Calculated properties

NiOsSc2 (P4/mmm) was studied in LDA, where its mean Fermi velocity equals 4.675 10⁵ m/s. Within r2SCAN+SOC, the (110) surface of AgGa5Mg4 (P4/mmm) (t_film = 6.3 Å) is found to have a density of states within about 0.2 eV of the Fermi level of 0.414 states/eV per atom.